{"compound": "Nb2Re2STe7", "space_group": "P3m1, #156", "method": "DFT-r2SCAN", "calculated band gap [eV]": 0.0}